DFT results

According to r2SCAN meta-GGA, LaSeF (P-6m2) (at 300 K) has a frequency below which heat is carried (50%) of 78 cm-1 and a frequency below which heat is carried (90%) of 124 cm-1.

At the r2SCAN meta-GGA level, CsRbBeF4 (P2_1/m, no. 11) shows an electron density of states mass of 0.52 m_e, an effective density of conduction states at 300 K of 9.4e+18 per cm³, a distance to the next conduction band of 1.33 eV, a hole mass of 9.7 m_e, a hole density of states mass of 11 m_e and an effective density of valence states at 300 K of 8.6e+20 per cm³.

According to r²SCAN+rVV10, Re (0001) deposited on Nb2O5 (110) (remark: this method failed a lab check: a work of adhesion's change between two substrates) has a work of separation of 1.59 J/m², a work of adhesion (at most twice the metal's surface energy) of 1.59 J/m² and a contact angle of 120 degrees.

At the r2SCAN meta-GGA level, CrHf3S6 (R-3, no. 148) shows a mean Bader charge (Cr) of 1.18 e, a mean Bader charge (Hf) of 2.08 e and a mean Bader charge (S) of -1.23 e.

At the r2SCAN meta-GGA level, Sn substituting for In in a sheet of In2Po5 (1 in 10) shows a lattice constant a of 4.490 Å, a lattice constant b of 17.19 Å, a height between the outermost atoms of 4.400 Å, a mean distance from the doped site to its 4 nearest neighbours of 3.040 Å and a change in area per atom of -0.400 %.

According to r²SCAN+rVV10, Cmc21 BaZnF4(110) on C2/m As2Te3(001) has a work of separation of 0.282 J/m², a shortest distance across of 3.08 Å and an interface dipole of 0.470 eV.

At the r²SCAN with spin–orbit coupling level, α-yttrium sulfofluoride (P4/nmm, no. 129) shows a undoped conductivity over relaxation time (900 K) of 0.00016 ×10¹⁸ per Ω m s.

At the r²SCAN+U+rVV10 level, Rb2Mo2O5(C2O4)2·2H2O (P2_1/c, no. 14) shows an electrons per atom (filled shells, Rb 4p) of 6.0, a band centre from the valence band top (filled shells, Rb 4p) of -7.91 eV, an electrons per atom (filled shells, Mo 4d) of 3.4, a band centre from the valence band top (filled shells, Mo 4d) of -3.93 eV, an electrons per atom (filled shells, H 1s) of 0.4 and a band centre from the valence band top (filled shells, H 1s) of -7.13 eV.